FrHBr2 [No. 15] by r2SCAN+rVV10 -> distance between the nearest hydrogen and bromine atoms 1.71 angstrom, distance between the nearest francium and bromine atoms 3.65 angstrom
La2Hf2O7 [P21] by r²SCAN -> distance between the nearest hafnium and oxygen atoms 1.97 angstrom, distance between the nearest lanthanum and oxygen atoms 2.36 angstrom
MoCa3N4 [No. 62] by r²SCAN -> distance between the nearest molybdenum and nitrogen atoms 1.85 angstrom, distance between the nearest calcium and nitrogen atoms 2.41 angstrom
NaRb4Cs3Br8 [No. 166] by r2SCAN+rVV10 -> distance between the nearest sodium and bromine atoms 3.28 angstrom, distance between the nearest rubidium and bromine atoms 3.38 angstrom, distance between the nearest cesium and bromine atoms 3.53 angstrom